{"formula": "SrZn2GeSi", "sg": "I4mm", "xc": "r2SCAN meta-GGA", "Sr 4d contribution to N(EF) in states per eV per Sr atom": 0.13, "Zn 3d contribution to N(EF) in states per eV per Zn atom": 0.007, "Ge 4s contribution to N(EF) in states per eV per Ge atom": 0.016, "Ge 4p contribution to N(EF) in states per eV per Ge atom": 0.17, "Si 3p contribution to N(EF) in states per eV per Si atom": 0.17}
{"formula": "MgPdCuAu", "sg": "Pmmm", "xc": "r2SCAN meta-GGA", "Bader partial charge averaged over Mg sites [e]": 1.62, "Bader partial charge averaged over Pd sites [e]": -0.69, "Bader partial charge averaged over Cu sites [e]": 0.02, "Bader partial charge averaged over Au sites [e]": -0.95}
{"formula": "cubic AlSb (110) on a cubic Y2O3 (110) substrate", "xc": "r2SCAN+rVV10 with HSE06 band edges", "valence band step from Y2O3 to AlSb [eV]": 3.06, "conduction band step from Y2O3 to AlSb [eV]": -1.07}
{"formula": "SrIn2N2", "sg": "P63/mmc", "xc": "r2SCAN shifted to the HSE06 gap", "RI (long-wavelength limit)": 2.80, "high-frequency dielectric constant ε∞": 7.85, "refractive index at a wavelength of 589 nm": 3.01, "Δn(λ → ∞)": 0.269, "birefringence at a wavelength of 589 nm": 0.036, "direct absorption onset at α = 1 μm⁻¹ [eV]": 1.15}
{"formula": "Pt3S2Se2Te2", "sg": "P3m1", "xc": "r2SCAN+rVV10", "lattice constant a [Å]": 3.783, "c-axis lattice parameter [Å]": 15.68, "density [g cm⁻³]": 9.080, "mean nearest-neighbor separation [Å]": 2.529, "d_min(Te–first shell) [Å]": 2.613, "d_max from Te to its first coordination shell [Å]": 2.630}
{"formula": "BaSrMgAs2", "sg": "Cmc2_1", "xc": "HSE06+SOC", "intrinsic electrical conductivity divided by the relaxation time at 900 K [×10¹⁸ per Ω m s]": 0.00069}
{"formula": "CdAu5P", "sg": "P4/mmm", "xc": "r2SCAN meta-GGA", "incompressibility [GPa]": 123}
{"formula": "Ag2Au6Sn", "sg": "C2/m", "xc": "r2SCAN meta-GGA", "average interband dielectric loss factor ε″ over the 800–2500 nm band": 40}
{"formula": "SrOsF6", "sg": "P-1", "xc": "r2SCAN meta-GGA", "total magnetic moment per atom [μ_B/atom]": 0.00}
{"formula": "Li4TaVO6", "sg": "C2", "xc": "r2SCAN+U shifted to the HSE06 gap", "real part of the refractive index for E ∥ c at 589 nm": 1.91, "index of refraction at 589 nm approximately perpendicular to the bc-plane": 2.02, "principal refractive index at 589 nm (3° from b)": 2.04}
{"formula": "Sc2Se3", "sg": "P21/m", "xc": "r2SCAN+rVV10", "NN Sc–Se separation [Å]": 2.59}
{"formula": "CaMgPtGa", "sg": "Amm2", "xc": "r2SCAN meta-GGA", "volume-normalized absorption cross section of a small nanosphere in water (400–700 nm) [μm²/μm³]": 20, "volume-normalized absorption cross section of a small nanosphere in water (700–1350 nm) [μm²/μm³]": 5.9}